{"compound": "IrSi3P3", "space_group": "P2_1", "system": "hole carriers", "method": "r2SCAN + spin-orbit coupling", "thermopower at 900 K for a doping level of 1e+18 cm⁻³ [μV K⁻¹]": 740, "thermopower at 900 K for a doping level of 1e+19 cm⁻³ [μV K⁻¹]": 543, "thermopower at 900 K for a doping level of 1e+20 cm⁻³ [μV K⁻¹]": 345, "thermopower at 900 K for a doping level of 1e+21 cm⁻³ [μV K⁻¹]": 150}
{"compound": "Sr22Nb10O47", "space_group": "P1", "method": "r2SCAN", "bulk modulus B [GPa]": 73}
{"compound": "P63mc CdSe(10-10) on P2/c YTaO4(11-1), fit 2", "method": "r2SCAN+rVV10", "interfacial work of separation [J m-2]": 0.503, "shortest interatomic distance across the interface [Å]": 2.26, "interface dipole potential [eV]": 0.227}
{"compound": "Al2CS", "space_group": "P-4m2", "method": "r2SCAN", "mh* (harmonic average over directions) [m0]": 0.489, "polycrystalline shear modulus in the Voigt-Reuss-Hill approximation [GPa]": 75.09, "Young's modulus E in the Hill approximation [GPa]": 187.2, "stiffness matrix element C11 [GPa]": 265.0, "stiffness matrix element C12 [GPa]": 21.72}
{"compound": "Au6CuPdIn2", "space_group": "P3m1", "system": "2 + 2 superlattice", "method": "r2SCAN-L", "average DOS within approximately ±0.4 eV of the Fermi level [states/eV per atom]": 0.354}
{"compound": "Ga(IO3)3", "space_group": "P6_3", "system": "N at the O position, site 6c at 0.13 0.55 0.79", "method": "HSE06", "acceptor ionization energy (0/-) [eV]": 2.17, "(0/-) charge transition level below the CBM [eV]": 2.74}
{"compound": "Re3SnS4Te4", "space_group": "R3m", "system": "neutral S-site vacancy (next to 2 Re), 24-atom cell, from the pure elements", "method": "PBEsol", "E_form [eV]": 2.57}
{"compound": "SrCaMgTeO6", "space_group": "Cm", "method": "LDA", "remark": "doubtful: it includes the strain energy of another functional's geometry", "ΔEf [eV atom⁻¹]": -2.69}
{"compound": "CoPtCu2Al4", "space_group": "P4mm", "method": "r2SCAN", "remark": "doubtful: it relaxed to a cell whose proportions differ from the given one's by over 8%", "ΔEf [eV atom⁻¹]": -0.50}
{"compound": "LiInSe2", "space_group": "R-3m", "method": "HSE06", "calculated minimum direct band gap [eV]": 1.87, "experiment": "LiInSe2 (Pna21): band gap 2.86 eV"}
{"compound": "B19 MoRh", "space_group": "Pmma", "system": "(100) surface, ending in MoRh over MoRh", "method": "r2SCAN", "isotropic surface stress f (tensile positive) [N/m]": 1.7}
{"compound": "MgAl2SiP4", "space_group": "Pmn2_1", "method": "r2SCAN", "ΔEf [eV atom⁻¹]": -0.63}
{"compound": "anhydrite II (CaSO4)", "system": "C at the O position, site 8f at 0 0.2 0.58, in the growth that favours it most", "method": "r2SCAN with HSE06 band edges", "formation energy at the VBM for charge state +2 [eV]": 0.48, "formation energy at the VBM for charge state +1 [eV]": 2.01, "formation energy at the VBM for charge state 0 [eV]": 5.01, "formation energy at the VBM for charge state -1 [eV]": 9.82, "formation energy at the VBM for charge state -2 [eV]": 15.55}
{"compound": "Ni6Cu5In", "space_group": "P2/m", "method": "r2SCAN", "density of states at the Fermi level [per eV per atom]": 0.66}
{"compound": "interfacial phosphorus impurity on silicon lattice sites, NiSi2(110) on Si(110)", "system": "1.59×10¹⁴ per cm²", "method": "HSE06", "remark": "a nearly equal site gives another shift; an idealized interface; the same calculation in r2SCAN failed its lab check", "substitutional impurity energy in the bulk of the silicon, referenced to the principal interfacial site [eV]": 0.61, "site energy when replacing a host atom in the third silicon atomic layer, with the main interface site taken as zero [eV]": 0.30, "solute energy relative to the main interface site (Si site, second atomic layer on the Si side) [eV]": 0.00, "substitutional impurity energy in the first atomic plane of silicon, referenced to the principal interfacial site [eV]": 0.08, "relative energy (Si site in bulk-like NiSi2 vs. main interface site) [eV]": 0.79}
{"compound": "Cs2YScS4", "space_group": "P-3m1", "method": "PET-OMat-S (machine-learned potential)", "remark": "without LO-TO splitting", "ω_max(Γ) [cm^-1]": 321}
{"compound": "Bi3Mn2O7", "space_group": "Cm", "method": "r2SCAN+U", "distance between the nearest manganese and oxygen atoms [Å]": 1.89, "distance between the nearest bismuth and oxygen atoms [Å]": 2.14}
{"compound": "Sc4Fe2In5", "space_group": "P2/m", "method": "r2SCAN", "spontaneous magnetization [T]": 0.13, "spin polarization ratio at the Fermi level [%]": -30}
{"compound": "Zn2SiO4", "space_group": "I-42d", "method": "r2SCAN+U, scaled to measurement", "Eem(Mn²⁺) from r²SCAN+U [eV]": 2.30}
{"compound": "Na2YGaCl6", "space_group": "R3", "method": "HSE06", "calculated energy gap [eV]": 4.86}
{"compound": "Sc3InS", "space_group": "Pm-3m", "method": "r2SCAN", "Bader partial charge averaged over Sc sites [e]": 1.39, "Bader partial charge averaged over In sites [e]": -1.96, "Bader partial charge averaged over S sites [e]": -2.20}
{"compound": "Rb6NpO6", "space_group": "R-3", "system": "237Np Mössbauer spectrum", "method": "r2SCAN", "Np Mössbauer isomer shift with respect to NpAl2 [mm/s]": -58}
{"compound": "Cr3IrN", "space_group": "Pm-3m", "method": "r2SCAN", "CIELAB lightness": 80, "a* coordinate in CIELAB color space": -2, "b* value": -1, "CIE 1976 a,b chroma": 3}
{"compound": "HfNi2Zn3", "space_group": "P6/mmm", "method": "r2SCAN", "bulk modulus B [GPa]": 154}
{"compound": "In3Hf–ZrO2 interface", "method": "r2SCAN", "remark": "a learned potential made the glass; this method failed a lab check: effective work function on HfO₂", "effective gate work function φm,eff [eV]": 3.96}
{"compound": "C7H3KN2O6", "space_group": "C2/c", "method": "r2SCAN+rVV10", "number of electrons in occupied 3p states per K atom": 6.0, "DOS-weighted average of E − E_VBM over occupied K 3p states [eV]": -11.05, "number of electrons in occupied 2p states per C atom": 2.5, "DOS-weighted average of E − E_VBM over occupied C 2p states [eV]": -4.97, "number of electrons in occupied 2p states per O atom": 4.5, "DOS-weighted average of E − E_VBM over occupied O 2p states [eV]": -3.15}
{"compound": "NaOsOCl4", "space_group": "C2/m", "method": "r2SCAN+rVV10", "distance between the nearest osmium and oxygen atoms [Å]": 1.85, "distance between the nearest osmium and chlorine atoms [Å]": 2.34, "distance between the nearest sodium and chlorine atoms [Å]": 2.95}
{"compound": "CaZr2Ni2", "space_group": "I4/mmm", "system": "on the lattice of CaZr2Ir2", "method": "HSE06", "lowest zone-centre optic mode frequency (negative when imaginary) [cm^-1]": 94.85}
{"compound": "PdSiF6", "space_group": "R-3", "method": "r2SCAN", "remark": "without LO-TO splitting", "ω_max(Γ) [cm^-1]": 690}
{"compound": "Mn3Co (101) surface", "space_group": "I4/mmm", "system": "terminated by half a plane of Mn over Mn, Mn and Co", "method": "r2SCAN", "surface energy [J m-2]": 2.18}
{"compound": "L12 MnNi3", "space_group": "Pm-3m", "system": "-1.6% biaxial strain in the (001) plane", "method": "HSE12s", "net magnetization [μ_B/atom]": 1.67, "experiment": "unstrained MnNi3 (Cu3Au type (L1_2), Pm-3m): saturation moment per atom 1.02 μB"}
{"compound": "cubic BAs", "space_group": "F-43m", "system": "vacancy–Si defect pair (V_B–Si_B)", "method": "HSE06", "binding energy Eb for Si_B^{+} + V_B^{0} ⇌ (Si_B-V_B)^{+} (positive if bound) [eV]": 0.27, "binding energy Eb for Si_B^{+} + V_B^{-} ⇌ (Si_B-V_B)^{0} (positive if bound) [eV]": 0.91, "binding energy Eb for Si_B^{+} + V_B^{2-} ⇌ (Si_B-V_B)^{-} (positive if bound) [eV]": 1.21, "binding energy Eb for Si_B^{+} + V_B^{3-} ⇌ (Si_B-V_B)^{2-} (positive if bound) [eV]": 1.61}